First-principles data

| Formula | Space group | Case | measured | Theory | Remark | Calculated band gap [eV] |
|---|---|---|---|---|---|---|
| TiZrGe | P4/nmm, no. 129 | - | - | DFT-PBEsol | - | 0.0 |
| LaYCu₂Te₅ | P2/m, no. 10 | spin-restricted | - | r2SCAN+rVV10 | - | 0.0 |
| In₃CrO₆ | R3̄, no. 148 | - | - | DFT-HSE06 | - | 3.0 |
| Zn₂Cr₇SbSe₂S₆ | P3̄1m, no. 162 | - | - | DFT-r2SCAN | - | 0.0 |
| Ba₃Al₃N₅ | P1̄, no. 2 | - | - | GW (G0W0 from HSE06) | - | 3.4 |
| rhombohedral molybdenum disulphide | - | - | - | r2SCAN+D3(BJ) | - | 1.0 |
| BeZn₃Se₄ | I4̄2m, no. 121 | - | - | WC | - | 1.7 |
| chalcopyrite manganese germanium diarsenide | - | - | - | PBE+U | - | 0.8 |
| Ba₂MnSe₂F₂ | P4̄m2, no. 115 | - | - | DFT-HSE06 | - | 3.2 |
| tetragonal PTO | - | uniaxial strain ε = +1.5% along [110] | - | DFT-PBEsol | - | 1.7 |
| Cs₂ScAlC₄O₁₂ | P1̄, no. 2 | - | - | DFT-HSE06 | - | 6.1 |
| Mg₂ZnS₃ | P3̄m1, no. 164 | cell parameters taken from Mg₂ZnSe₃ | - | DFT-HSE06 | - | 2.4 |
| HfTi4S3Se7 | P3m1 | - | - | TASK | doubtful: so small a gap may close between the k-points | 0.0 |
| Ga₄AlP₅ | I4̄m2, no. 119 | under an applied pressure of 6 GPa | - | DFT-r2SCAN | - | 1.8 |
| high-temperature tetragonal La₂NiO₄ | - | [100]–[001] shear strain: +5.4% | unstrained La2NiO4 (K2NiF4 type, I4/mmm): band gap = 4.0 eV | DFT-HSE06 | not the ground state; doubtful | 1.1 |
| GdAg₃Br₆ | C2, no. 5 | - | - | DFT-HSE06 | - | 3.3 |